Hf2FeN (P63/mmc) by DFT-PBEsol => unit cell volume 110.9 Å³, number of atoms in the cell 8
CoNi₂Si₄Ge₂ (Imm2) by DFT-PBE => unit cell volume 251.0 Å³, number of formula units Z 2
Rb₂TeSe₄ (C2/m) by r2SCAN+rVV10 => unit-cell volume (14 atoms) 448.3 Å³
Zn₄Fe₄Rh₃SbO₁₆ (C2/m) by DFT-HSE06 => unit cell volume 619.9 Å³, number of formula units Z 2
Gd15TiSi8O40 (P1) by DFT-r2SCAN => cell volume V 822.4 Å³, number of formula units Z 1
YLF (LiYF₄) by DFT-r2SCAN => unit cell volume (Z = 4) 285.4 Å³
PbSn₂Te₃ (P3̄m1) by vdW-DF2 => volume of the unit cell 231.5 Å³, number of formula units Z 1
perovskite SmInO₃ by r2SCAN+rVV10 => cell volume V (Z = 4) 265.6 Å³, volume per atom 13.28 Å³
W₃PtS₈ (P6̄m2) by rev-vdW-DF2 => unit-cell volume (Z = 1) 218.9 Å³, volume per atom 18.25 Å³
MnFeCoNiB₄ (Pmm2) by DFT-r2SCAN => cell volume V 63.68 Å³, number of atoms in the cell 8
A15 V₃Ga by DFT-PBEsol => volume of the unit cell (Z = 2) 106.6 Å³, volume per atom 13.33 Å³
L10 CoNi (P4/mmm) by DFT-r2SCAN => cell volume 21.26 Å³, number of atoms in the cell 2
MgLuCu2 (Fm-3m) by r2SCAN+D4 => volume of the conventional unit cell 272.7 Å³, number of formula units Z 4
PbGe₂Te₃ (Cm) by DFT-r2SCAN => unit cell volume 373.6 Å³, number of formula units Z 2
InAl₃P₄ (P4̄3m) by MACE-MPA-0 (machine-learned potential) => volume of the conventional unit cell 176.8 Å³, number of formula units Z 1
In₂SiGeO₇ (Cm) by MACE-MPA-0 (machine-learned potential) => unit cell volume 284.9 Å³, number of formula units Z 2
wurtzite AlP (P6₃mc) by DFT (LDA) => unit cell volume 80.04 Å³, number of formula units Z 2, volume per atom 20.01 Å³
Rb₂CoF₄ (I4/mmm) by MACE-MPA-0 (machine-learned potential) => conventional cell volume (Z = 2) 253.4 Å³, volume per atom 18.10 Å³
CaMgS2 (R-3m) by r2SCAN+rVV10 => conventional cell volume (hexagonal axes, 12 atoms) 240.7 Å³
Al7P2As5 (R3m) by PET-MAD-S 1.6 (machine-learned potential) => conventional cell volume (hexagonal axes, Z = 3) 933.2 Å³
Zn₈InGa₃Mg₄ (P1̄) by DFT-r2SCAN => cell volume 274.4 Å³, number of formula units Z 1
RhCo (P3m1) by MACE-MPA-0 (machine-learned potential) => unit cell volume (Z = 2) 51.55 Å³, volume per atom 12.89 Å³
La₂W₂O₉ (P1̄) by DFT-r2SCAN => volume of the unit cell 350.7 Å³, number of atoms in the cell 26
GeBi₂Se₂Te₂ (Imm2) by DFT-PBE => unit cell volume 455.7 Å³, number of atoms in the cell 14